compound	space group	case	functional	remark	result
rhombohedral SrCaTeSe	R3m	vacant Se site	r2SCAN+rVV10 with HSE06 band edges	further charges may be stable	E(2+/+) - E_VBM 0.82 eV; E_CBM - E(2+/+) 1.59 eV; E(+/0) - E_VBM 1.86 eV; donor ionization energy (+/0) 0.55 eV
monoclinic Y2Mo4O15	P2_1/c	native Mo interstitial	HSE	further charges may be stable	E(6+/5+) - E_VBM 0.08 eV; E_CBM - E(6+/5+) 4.71 eV; E(5+/4+) - E_VBM 1.02 eV; E_CBM - E(5+/4+) 3.78 eV; E(4+/3+) - E_VBM 1.59 eV; E_CBM - E(4+/3+) 3.20 eV